Ruthenium-99 Mössbauer spectra of tetragonal Fe3Ni12Ru in P4/mmm was studied in DFT (r2SCAN), where its Ru Mössbauer isomer shift with respect to ruthenium metal equals -0.06 mm/s, its Ru quadrupole interaction eQV_zz equals 0.04 mm/s, its principal component of the electric field gradient at the ruthenium site equals 0.48 ×10²¹ V/m² and its EFG asymmetry parameter η at the Ru site equals 0.00.